DFT results

HSE06 without spin-orbit coupling, at 300 K gives orthorhombic ZnSiN2 (Pna21) (carriers: holes) a hole density-of-states effective mass (HSE06, no SOC) of 3.46 m₀.